MgCd5Se4Te2 [P31m]; PBEsol; volume 29.7 Å³ per atom
YP7 [P2_1/c]; r2SCAN with spin–orbit coupling (remark: The undoped crystal's own electrons and holes change the coefficient by 10 μV/K or more up to 10¹⁸ per cm³ at 600 K and up to 10¹⁹ at 900 K, and the second set's often at heavier doping and lower temperature too. Those values, of which some even have their sign reversed, hang on the gap, and on giving electrons and holes the same relaxation time. r2SCAN usually makes a gap too narrow. HSE06 gives these bands a gap of 1.14 eV); undoped conductivity over relaxation time (600 K) 0.0073 ×10¹⁸ per Ω m s; undoped conductivity over relaxation time (900 K) 0.14 ×10¹⁸ per Ω m s
YCu3Rh4O12 [Im-3]; r²SCAN; formation energy -1.25 eV per atom
Li2WO4 [R-3]; r²SCAN; highest polar longitudinal frequency 957 cm-1
rutile SnO2, molybdenum interstitial migration, q = +3, unpaired electrons: 3; r²SCAN (remark: At the lowest form or the saddle a carrier is only weakly bound, and spreads over much of the supercell; If the spin changes on the way, to 1 unpaired electrons, the barrier in r2SCAN could be as low as 1.38 eV; If the spin changes on the way, to 1 unpaired electrons, the barrier in HSE06 could be as low as 1.51 eV; this method missed its lab check); migration barrier (along [1 0 0]) 1.60 eV
Sc2TeSe2 [Immm]; a model fitted to full electron-phonon transport (PBEsol, on bands fitted to HSE06's); best power factor with electrons, as a mean over directions, by a model fitted to full matrix elements 12 μW/(cm K²)
NiTcI6 [P-31m]; r2SCAN+U+rVV10; largest spin moment within a sphere 2.26 μB
Nb2C [P-3m1], biaxial ε∥ = +0.8%, (10-10) plane; HSE06 (remark: without LO-TO splitting); highest zone-center phonon 648 cm⁻¹